Computed values

compound & symmetry & theory & remark & energy relative to the P$\bar{3}$m1 ordering [meV per atom] \\
\hline
Zr$_{3}$TaC$_{2}$ & No. 6 & r2SCAN+rVV10 & doubtful: it includes the strain energy of another functional's geometry & -0.163 \\